KSnAs (P63mc) by r2SCAN+rVV10 => magnetic moment per formula unit 0.00 μB
ZnC2 (P-3m1) by r2SCAN+rVV10 => magnetic moment per formula unit 0.00 μB
Sr2NiO3Cl (P4/nmm) by r2SCAN+U => magnetic moment per formula unit 1.00 μB
monoclinic FeAsO4 by r2SCAN+U => magnetic moment per formula unit 0.00 μB
wurtzite-derived BeSiN2 by HSE06 hybrid DFT => magnetic moment per formula unit 0.00 μB
Fe5Pt (Cmmm) by rVV10 => magnetic moment per formula unit 13.35 μB
Y2CoIn8 (P4/mmm) by r2SCAN meta-GGA => magnetic moment per formula unit 0.00 μB
KCu3P3O8F6 (C2/c) by r2SCAN meta-GGA => magnetic moment per formula unit 3.00 μB